First-principles data

Q: What does r2SCAN+rVV10 give for C38H32O4Si4 (P-1)?
A: The conduction-band effective mass is 2.00 m0.

Q: What does r2SCAN+U+rVV10 give for manganese(II) chloride (P-3m1)?
A: The conduction-band effective mass is 1.80 m0.

Task: estimate the PBEsol result for Cs1 K1 Se1 (F-43m).
Answer: conduction-band effective mass 0.33 m0

Q: What does r2SCAN give for As1 Ga3 S3 (Cm)?
A: The conduction-band effective mass is 0.20 m0.

Q: What does r2SCAN give for Bi2 Ni4 Sb2 Zr3 (I-42m)?
A: The conduction-band effective mass is 0.85 m0.

Task: estimate the r2SCAN result for F6 Ir1 K2 Li1 (Fm-3m).
Answer: conduction-band effective mass 3.00 m0

Task: estimate the TASK result for Be3 Pb3 S2 Se4 (Cm) (+0.75% uniaxial deformation along [010]) (remark: doubtful).
Answer: conduction-band effective mass 1.06 m0

Task: estimate the PBEsol result for Ca2ZnO3 (Pnma).
Answer: conduction-band effective mass 0.37 m0

Task: estimate the r2SCAN+U result for Cl8 Fe3 Na2 (R-3).
Answer: conduction-band effective mass 6.80 m0

Task: estimate the PBEsol+D3 result for Cd2LuSbO6 (C2/m).
Answer: conduction-band effective mass 0.24 m0

Q: What does PBEsol give for Ge1 Hf2 O8 Pb1 (Cmm2)?
A: The conduction-band effective mass is 0.33 m0.

Task: estimate the TM result for Co1 I1 Te1 (C2/m).
Answer: conduction-band effective mass 0.50 m0